| Formula | Space group | Case | Method | γ [mJ/(mol K²)] |
|---|---|---|---|---|
| Ca1 Ga3 Rh1 | I4mm, #107 | - | PBEsol+DMFT | 6.690 |
| Cr3 Ir1 | Pm3̄n, #223 | - | PBEsol+DMFT | 22.600 |
| Cu1 Fe3 | P6₃/mmc, #194 | - | PBEsol+DMFT | 153.00 |
| distrontium cuprate (Sr2CuO3) | Immm, #71 | +2.4% biaxial (001) strain at constant perpendicular cell length | PBEsol+DMFT | 2.586 |
| dicobalt nitride (Co2N) | Pnnm, #58 | - | PBEsol+DMFT | 14.547 |
| CsCl-type RhIn | - | - | PBEsol+DMFT | 4.508 |
| Ge2 Hf1 Ta2 Ti1 | I4mm, #107 | - | PBEsol+DMFT | 6.792 |
| A15 Mo₃Ir | - | -2% [111] uniaxial strain | PBEsol+DMFT | 12.080 |
| Ni3 Sb1 | Pm3̄m, #221 | (111) slab, 6.4 Å thick film | PBEsol+DMFT | 7.476 |
| PtRh2Zn | Cmmm | - | PBEsol+DMFT | 9.928 |
| Ge1 Nb1 Pd1 | I4mm, #107 | - | PBEsol+DMFT | 5.211 |
| Mo2 P3 | P6̄m2, #187 | +0.75% (0001) biaxial strain | PBEsol+DMFT | 2.635 |
| Y2NiP | Amm2 | - | PBEsol+DMFT | 7.404 |
| CrRhPtPd | P4mm | +1.5% biaxial strain in the (100) plane | PBEsol+DMFT | 21.952 |
| Co4 Ni4 Pt1 | I4/mmm, #139 | - | PBEsol+DMFT | 214.29 |
| Cr1 Fe3 | Pm3̄n, #223 | - | PBEsol+DMFT | 61.32 |